HSE06 with spin–orbit coupling run on ThSe2 (Pnma) finished: intrinsic thermopower at 900 K = -15 μV/K
r²SCAN with spin–orbit coupling run on ordered Ge0.4375Si0.5625 (P1) (remark: The undoped crystal's own electrons and holes change the coefficient by 10 μV/K or more up to 10¹⁹ per cm³ at 900 K, and the second set's often at heavier doping and lower temperature too. Those values hang on the gap, and on giving electrons and holes the same relaxation time. r2SCAN usually makes a gap too narrow. HSE06 gives these bands a gap of 1.00 eV) finished: Seebeck coefficient along the most conductive principal axis at 600 K without doping = 11 μV/K, Seebeck coefficient along the most conductive principal axis at 900 K without doping = 27 μV/K, Seebeck coeff. (intrinsic, 2nd most conductive direction, 600 K) = 17 μV/K, Seebeck coeff. (intrinsic, 2nd most conductive direction, 900 K) = 38 μV/K, S (undoped, third-best conducting axis, 600 K) = 55 μV/K, S (undoped, third-best conducting axis, 900 K) = 48 μV/K
r²SCAN with spin–orbit coupling run on Ca2ZnBi2 (Cmc2_1) (remark: The undoped crystal's own electrons and holes change the coefficient by 10 μV/K or more up to 10¹⁹ per cm³ at 300 K, up to 10²⁰ at 600 K and up to 10²⁰ at 900 K, and the second set's often at heavier doping and lower temperature too. Those values, of which some even have their sign reversed, hang on the overlap, and on giving electrons and holes the same relaxation time. r2SCAN can close a real gap. HSE06 gives these bands no gap) finished: Sc (undoped, 300 K) = 24 μV/K, Sc (undoped, 600 K) = 38 μV/K, Sc (undoped, 900 K) = 47 μV/K
r²SCAN with spin–orbit coupling run on FePTe (P2_1/c) (remark: The undoped crystal's own electrons and holes change the coefficient by 10 μV/K or more up to 10¹⁹ per cm³ at 900 K, and the second set's often at heavier doping and lower temperature too. Those values, of which some even have their sign reversed, hang on the gap, and on giving electrons and holes the same relaxation time. r2SCAN usually makes a gap too narrow) finished: intrinsic thermopower at 600 K = -310 μV/K, intrinsic thermopower at 900 K = -306 μV/K